Calculated properties

| crystal | space group | method | self-trapped electron level depth [eV] | electron self-trapping energy [eV] |
|---|---|---|---|---|
| FLa3Mo4O16 | No. 2 | r2SCAN | 2.39 | 1.05 |